{"compound": "palladium gold boride (Pd3AuB)", "space_group": "C2/m", "method": "r2SCAN", "unit-cell volume [Å³]": 285.4, "number of formula units Z": 4, "volume per atom [Å³]": 14.27}
{"compound": "ordered Ta0.5Nb0.5N", "space_group": "P-6", "method": "PET-OMAD-S (machine-learned potential)", "conventional cell volume (12 atoms) [Å³]": 135.2, "volume per atom [Å³]": 11.26}
{"compound": "Be2Zn3S4Se", "space_group": "I-4m2", "method": "PET-OMat-S (machine-learned potential)", "unit-cell volume (Z = 2) [Å³]": 368.4, "volume per atom [Å³]": 18.42}
{"compound": "MgGe2As2", "space_group": "I4_1/amd", "method": "r2SCAN", "unit cell volume (20 atoms) [Å³]": 490.0}
{"compound": "cubic BaSnO3", "space_group": "Pm-3m", "method": "rigid-ion Morse (force field)", "conventional cell volume [Å³]": 70.21, "number of atoms in the cell": 5, "volume per atom [Å³]": 14.04}
{"compound": "Li-Mn-In compound LiMn2In", "space_group": "Fm-3m", "method": "r2SCAN", "conventional cell volume (16 atoms) [Å³]": 271.2}
{"compound": "lanthanum iridium antimonide (LaIrSb)", "space_group": "P6_3/mmc", "method": "optB88-vdW", "unit cell volume [Å³]": 150.5, "number of formula units Z": 2}
{"compound": "strontium manganese chloride (SrMn2Cl6)", "space_group": "P-31m", "method": "BEEF-vdW", "cell volume (9 atoms) [Å³]": 242.7}
{"compound": "chalcopyrite CuGaTe2", "space_group": "I-42d", "method": "r2SCAN", "unit-cell volume (16 atoms) [Å³]": 437.3}
{"compound": "SrMgTiO4", "space_group": "Pnma", "method": "r2SCAN", "unit cell volume [Å³]": 329.0, "number of atoms in the cell": 28, "volume per atom [Å³]": 11.75}
{"compound": "CdI2-type MgI2", "space_group": "P-3m1", "method": "r2SCAN+rVV10", "unit cell volume (3 atoms) [Å³]": 102.8}
{"compound": "rubidium barium tantalum oxide (RbBa2Ta3O10)", "space_group": "Amm2", "method": "r2SCAN", "volume of the conventional unit cell (Z = 2) [Å³]": 464.0}
{"compound": "C7H4BrNS", "space_group": "P2_1", "method": "HSE06+D3", "cell volume V [Å³]": 368.5, "number of formula units Z": 2}
{"compound": "AgHf2BO6", "space_group": "P-1", "method": "r2SCAN", "volume of the conventional unit cell (Z = 8) [Å³]": 1008}
{"compound": "In2GaAlP3As", "space_group": "Cm", "method": "PBE0", "volume of the conventional unit cell [Å³]": 370.8, "number of formula units Z": 2}
{"compound": "ordered Ta0.5Nb0.5C", "space_group": "P-6m2", "method": "PBEsol", "conventional cell volume (4 atoms) [Å³]": 51.49, "volume per atom [Å³]": 12.87}
{"compound": "BaMnGa2Ge", "space_group": "P4/mmm", "method": "MACE-MPA-0 (machine-learned potential)", "unit cell volume [Å³]": 112.0, "number of formula units Z": 1}
{"compound": "platinum indium antimonide (PtInSb)", "space_group": "P4/nmm", "method": "r2SCAN", "unit cell volume [Å³]": 136.2, "number of atoms in the cell": 6}
{"compound": "titanium nitride (Ti3N2)", "space_group": "R-3c", "method": "r2SCAN", "cell volume V (hexagonal axes) [Å³]": 333.6, "number of atoms in the cell": 30}
{"compound": "hafnium niobium platinum sulfide (HfNbPtS6)", "space_group": "P3m1", "method": "rVV10", "volume of the conventional unit cell (9 atoms) [Å³]": 187.1}
{"compound": "Nb2MoGe6", "space_group": "C222", "method": "r2SCAN", "cell volume (18 atoms) [Å³]": 284.4}
{"compound": "L12 ScPd3", "space_group": "Pm-3m", "method": "PBEsol", "unit cell volume [Å³]": 61.35, "number of atoms in the cell": 4, "volume per atom [Å³]": 15.34}
{"compound": "ordered Ta0.5Nb0.5Mo", "space_group": "Cmm2", "method": "MACE-MPA-0 (machine-learned potential)", "volume of the unit cell (8 atoms) [Å³]": 135.6}
{"compound": "Ni-Au-In compound Ni2AuIn", "space_group": "P4/mmm", "method": "vdW-DF3-opt2", "unit cell volume (Z = 1) [Å³]": 57.72, "volume per atom [Å³]": 14.43}
{"compound": "Ta4Nb2Fe7H3", "space_group": "R32", "method": "r2SCAN", "cell volume (hexagonal axes) [Å³]": 593.3, "number of atoms in the cell": 48, "volume per atom [Å³]": 12.36}
{"compound": "tantalum molybdenum oxide (TaMoO4)", "space_group": "P2/c", "method": "r2SCAN", "conventional cell volume [Å³]": 140.2, "number of formula units Z": 2}
{"compound": "Al2Zr2Se3S3", "space_group": "Pm", "method": "r2SCAN+SOC", "unit cell volume [Å³]": 213.2, "number of atoms in the cell": 10}
{"compound": "AsTaO4", "space_group": "P-4m2", "method": "r2SCAN", "unit-cell volume (Z = 1) [Å³]": 66.40}
{"compound": "hcp Ag", "method": "PBE", "unit cell volume [Å³]": 35.73, "number of atoms in the cell": 2}
{"compound": "iron platinum silicide (FePtSi)", "space_group": "Fdd2", "method": "PBE", "unit-cell volume (Z = 16) [Å³]": 699.4}
{"compound": "lithium rhenium oxide (Li6ReO6)", "space_group": "P-1", "method": "r2SCAN", "volume of the unit cell [Å³]": 121.4, "number of formula units Z": 1}
{"compound": "niobium molybdenum nitride (Nb3MoN4)", "space_group": "P-6m2", "method": "PBE", "unit cell volume [Å³]": 85.94, "number of formula units Z": 1, "volume per atom [Å³]": 10.74}